Simulation summary

Formula, Symmetry, System, Method, Remark, Result, expt.
Ag2InSnSb2, R3m, -2.25% uniaxial strain along [0001], r2SCAN meta-GGA, -, lowest optical phonon at the zone centre (negative if imaginary) 32.95 cm⁻¹, -
largely disordered Ni3Y on amorphous Al2O3 with 7 O/nm² between them, -, -, r2SCAN with HSE06 band edges, a learned potential made the glass; doubtful, hole barrier 4.456 eV, -
KCeVS4, P21/m, -, HSE06 hybrid DFT, -, calculated band gap 1.43 eV, -
C20H40CoN4O12, P-1, -, r2SCAN+rVV10 shifted to the HSE06 gap, -, onset of direct absorption at 1 per μm 3.69 eV; calculated onset above band gap 0.02 eV; onset of direct absorption at 10 per μm 5.76 eV; direct absorption at 589 nm 0.00 per μm; efficiency of an ideal solar cell 0.5 μm thick by direct absorption 0.5 %, -
Pb4BeS4Te, I4/m, -, DFT (PBEsol), -, calculated band gap 0.45 eV, -
VFe6Ge, P4/mmm, -, r2SCAN meta-GGA, -, field gradient Vzz (V) 0.07 ×10²¹ V/m²; field gradient's asymmetry (V) 0.00; quadrupole coupling size (V) 0.091 MHz; highest NQR line (V) 0.020 MHz; field gradient Vzz (Ge) 0.71 ×10²¹ V/m²; field gradient's asymmetry (Ge) 0.00, -
VCrFe6, Pm-3, -, r2SCAN meta-GGA, -, unscreened plasma energy of free electrons 3.76 eV; lowest plasmon 11.43 eV; sunlight absorbed by an opaque piece 41 %; daylight through a 10 nm film 14 %; mean interband ε2 from 800 to 2500 nm 34, -
Zr3SnSe8, R-3m, -, MACE-MPA-0 (machine-learned potential), doubtful: it includes the strain energy of another functional's geometry, energy of formation -1.03 eV/atom, -
SmPtAs, P63/mmc, -, r2SCAN meta-GGA, -, volume 21.0 Å³/atom, -
Sc2MgPd3, P-3m1, -, r2SCAN meta-GGA, -, unscreened plasma energy of free electrons 5.19 eV; lowest plasmon 11.11 eV; plasmonic quality −ε1/ε2 at 633 nm 0.96; sunlight absorbed by an opaque piece 32 %; daylight through a 10 nm film 53 %; width of hyperbolic range 0.00 eV, -
baddeleyite-type HfO2, -, substitutional Lu on the Hf site next to substitutional W on the Hf site, r2SCAN meta-GGA, -, "lowest energy found relative to the nearest pair (charge +1, 4.54 Å apart) 0.26 eV", -
K3AgCu2Cl8, C2/m, -, r2SCAN with spin–orbit coupling, -, "orbital moments (spins along b, Cu) 0.034 μB; orbital moments (spins along [−0.63 0 1], Cu) 0.033 μB", -
CaMgAg2Au4, R-3m, -, r2SCAN meta-GGA, -, nearest neighbours (Mg–Au) 2.71 Å; nearest neighbours (Ag–Au) 2.83 Å; nearest neighbours (Ca–Au) 2.98 Å, -
YBiCu2O2S2, P4mm, -, r2SCAN meta-GGA, -, highest phonon frequency 579 cm-1; highest longitudinal phonon frequency at gamma 556 cm-1; mean phonon frequency 215 cm-1; Debye temperature of the mean phonon frequency 412 K; widest phonon gap 0 cm-1; zero point energy 39.9 meV/atom, -
La5RuSi2, Pbam, -, r2SCAN meta-GGA, -, unscreened plasma energy of free electrons 2.14 eV; least unscreened plasma energy over polarisations 1.99 eV; lowest plasmon 12.59 eV; sunlight absorbed by an opaque piece 46 %; daylight through a 10 nm film 24 %; width of hyperbolic range 0.00 eV, -
Zr3Ni5, P4/mmm, -, r2SCAN meta-GGA, -, "electrons per atom (filled shells, Zr 4d) 3.2; band centre from the Fermi level (filled shells, Zr 4d) -2.45 eV; electrons per atom (filled shells, Ni 3d) 8.8; band centre from the Fermi level (filled shells, Ni 3d) -1.87 eV", -
PbCl2-type ThS2, Pnma, -, r2SCAN meta-GGA, -, "rms displacement at 298 K (Th, a) 0.081 Å; rms displacement at 298 K (Th, b) 0.083 Å; rms displacement at 298 K (Th, c) 0.085 Å; rms displacement at 298 K (S, a) 0.087 Å; rms displacement at 298 K (S, b) 0.094 Å; rms displacement at 298 K (S, c) 0.087 Å", -
Cu2HfTe2Se, C2/m, -, r2SCAN meta-GGA, -, energy above hull 66 meV/atom; cohesive energy 4.16 eV/atom; density 7.61 g/cm³; formation energy with spin-orbit coupling -0.615 eV/atom, -
SrGe7P12, R-3, -, r2SCAN shifted to the HSE06 gap, -, refractive index at 589 nm (across c) 4.30; refractive index at 589 nm (along c) 3.90, -
Ag2TiO3, C2/c, -, r2SCAN meta-GGA, -, field gradient Vzz (Ti) -1.53 ×10²¹ V/m²; field gradient's asymmetry (Ti) 0.90; quadrupole coupling size (Ti) 9.14 MHz; highest NQR line (Ti) 1.79 MHz, -
ordered Hf0.25Zr0.75IrAs, P-43m, -, HSE06 hybrid DFT, -, hole mass (harmonic mean over directions) 0.232 m_e; energy of mixing from ZrIrAs and HfIrAs in the F-43m structure -0.739 meV/atom, -
Pd, R-3m, "(0001) surface, 13.6 Å film", MS1, -, work function 5.18 eV, "Pd (Fm-3m): work function 5 eV (polycrystal, outgassed and annealed at high temperature in high vacuum)"
Cs2BaI4, C2/m, -, r2SCAN+rVV10, -, electron mass (along b) 0.42 m_e; electron mass (at 8° from a) 0.53 m_e; electron mass (at 8° from the normal to the ab plane) 2.9 m_e, -
Ruddlesden–Popper NaPrTiO4, -, valence-band holes, HSE06 hybrid DFT, -, Seebeck coefficient at 300 K (doping 1e+18 per cm³) 731 μV/K; Seebeck coefficient at 300 K (doping 1e+19 per cm³) 533 μV/K; Seebeck coefficient at 300 K (doping 1e+20 per cm³) 338 μV/K; Seebeck coefficient at 300 K (doping 1e+21 per cm³) 163 μV/K, -
YB3O6, Ibam, "(011) surface, ending in O over O and B, from the bulk band edges", r2SCAN meta-GGA, -, surface ionization energy 7.99 eV, -
LaRhBi2, P4/nmm, -, r2SCAN meta-GGA, -, mean field temperature 235 K; Curie Weiss temperature 235 K; magnon bandwidth 522 meV, -
SrPu2Se4, Cmcm, -, r2SCAN+rVV10, -, energy of formation -2.02 eV/atom, -
Ga4BP4Sb, R3m, at 12 GPa, r2SCAN meta-GGA, -, change in volume -10.98 %, -
YCu3Al2O6, C2/m, -, HSE06 hybrid DFT, -, calculated least direct gap 3.42 eV; calculated band gap with spin-orbit coupling 3.42 eV, -
CoIrPd, Pmmn, -, r2SCAN meta-GGA, -, net moment 0.71 μB/atom, -
Ac4O4Se3, Amm2, -, r2SCAN meta-GGA, -, energy above hull 0.0 meV/atom; cohesive energy 6.10 eV/atom; density 7.80 g/cm³; formation energy with spin-orbit coupling -3.096 eV/atom, -
SrZn(OH)4·H2O, P-1, -, r2SCAN shifted to the HSE06 gap, -, refractive index at long wavelengths 1.56; electronic permittivity 2.44; refractive index at 589 nm 1.57; birefringence at long wavelengths 0.020; birefringence at 589 nm 0.021; Abbe number 60, -